Within r2SCAN, trigonal Ti2CsSbO6 (space group P-3, No. 147) is found to have a cell volume V of 355.6 Å³ and a number of formula units Z of 2.
Within r2SCAN, tetragonal RhLi4H5 (space group I4/mmm, No. 139) is found to have a unit-cell volume of 165.2 Å³, a number of formula units Z of 2 and a volume per atom of 8.260 Å³.
monoclinic CdZn3Se4 (space group Cm, No. 8) was studied in PET-OMat-S (machine-learned potential), where its unit cell volume equals 402.2 Å³ and its number of formula units Z equals 2.
orthorhombic CuRb2P (space group Cmcm, No. 63) was studied in HSE06, where its cell volume equals 477.0 Å³ and its number of formula units Z equals 4.
NiAs-type SnCu (space group P63/mmc, No. 194) was studied in LAK, where its unit cell volume equals 79.06 Å³, its number of atoms in the cell equals 4 and its volume per atom equals 19.77 Å³.
Within r2SCAN, hexagonal CrMnB4 (space group P6/mmm, No. 191) (remark: doubtful) is found to have a unit cell volume (Z = 2) of 94.56 Å³ and a volume per atom of 7.880 Å³.
tetragonal ZnAgCd2 (space group P4mm, No. 99) was studied in r2SCAN, where its unit cell volume equals 73.15 Å³ and its number of atoms in the cell equals 4.
Within r2SCAN+rVV10, monoclinic SnCdAg2Se2S2 (space group Pc, No. 7) is found to have a cell volume V of 412.8 Å³, a number of formula units Z of 2 and a volume per atom of 25.80 Å³.
Within SOGGA, TaNb2Au6Al3 (space group Cmmm) is found to have a cell volume (24 atoms) of 389.2 Å³.
Within MACE-MPA-0 (machine-learned potential), triclinic Sn2NbTa3S12 (space group P1, No. 1) is found to have a unit cell volume of 429.8 Å³ and a number of formula units Z of 1.
triclinic Al2Rb2Se3S (space group P-1, No. 2) was studied in r2SCAN+rVV10, where its cell volume equals 479.8 Å³ and its number of formula units Z equals 2.
SrNiIn4 (space group Cmcm) was studied in PBE, where its conventional cell volume (24 atoms) equals 580.8 Å³.
trigonal MnMg2CaH8 (space group P-3m1, No. 164) was studied in r2SCAN, where its unit-cell volume equals 109.1 Å³ and its number of formula units Z equals 1.
Within PET-OMat-S (machine-learned potential), C49 zirconium disilicide is found to have a unit cell volume (12 atoms) of 202.1 Å³.
Within r2SCAN, orthorhombic CdAlPt4Ca4 (space group Pmmm, No. 47) is found to have a volume of the unit cell of 218.8 Å³ and a number of atoms in the cell of 10.
trigonal Al3PdFe2 (space group P-3m1, No. 164) was studied in r2SCAN, where its volume of the conventional unit cell (6 atoms) equals 73.71 Å³.
Within r2SCAN, monoclinic InIr2Ca2 (space group C2/c, No. 15) is found to have a cell volume (20 atoms) of 448.0 Å³.
Within r2SCAN+rVV10, trigonal CdCaSeS (space group P3m1, No. 156) is found to have a unit cell volume of 111.5 Å³, a number of atoms in the cell of 4 and a volume per atom of 27.87 Å³.
Mg3Be3Zn2S8 (space group C2/m) was studied in PBE, where its unit cell volume equals 560.4 Å³, its number of atoms in the cell equals 32 and its volume per atom equals 17.51 Å³.
orthorhombic Al5V2Ge5 (space group Cmcm, No. 63) was studied in PBEsol, where its unit cell volume equals 776.2 Å³ and its number of formula units Z equals 4.
Within r2SCAN, cubic RuTcHf2 (space group Fm-3m, No. 225) is found to have a volume of the unit cell (16 atoms) of 271.2 Å³ and a volume per atom of 16.95 Å³.
tetragonal Ag2BeSiSe4 (space group I-4, No. 82) was studied in PBEsol, where its cell volume V equals 348.4 Å³ and its number of atoms in the cell equals 16.
tetragonal IrLaC2 (space group P41, No. 76) was studied in PBEsol, where its volume of the conventional unit cell (Z = 4) equals 237.8 Å³.
tetragonal AgLiB2Se4 (space group I-4, No. 82) was studied in r2SCAN, where its volume of the unit cell equals 295.9 Å³ and its number of formula units Z equals 2.
Within r2SCAN, rhombohedral LuGdO3 (space group R-3, No. 148) is found to have a unit-cell volume (hexagonal axes, Z = 6) of 434.7 Å³ and a volume per atom of 14.49 Å³.
cubic Bi4Pd3Ce3 (space group I-43d, No. 220) was studied in r2SCAN, where its volume of the unit cell equals 1032 Å³ and its number of atoms in the cell equals 40.
Within r2SCAN, hexagonal Th2Si3 (space group P6/mmm, No. 191) is found to have a cell volume of 232.5 Å³ and a number of formula units Z of 2.
beta-Ge3N4 (space group P63/m) was studied in PBE, where its unit cell volume equals 180.0 Å³ and its number of formula units Z equals 2.
tetragonal AlCuCo2 (space group P4/mmm, No. 123) was studied in PBEsol, where its unit cell volume equals 44.61 Å³ and its number of atoms in the cell equals 4.
SrCa4Pd (space group Immm) was studied in r2SCAN, where its unit cell volume (24 atoms) equals 930.0 Å³.
cubic Cs2B6H6 (space group Fm-3m, No. 225) was studied in r2SCAN, where its cell volume (Z = 4) equals 878.1 Å³.
orthorhombic hafnium(IV) nitride (space group Pnma, No. 62) was studied in PBEsol, where its unit cell volume equals 332.8 Å³ and its number of atoms in the cell equals 28.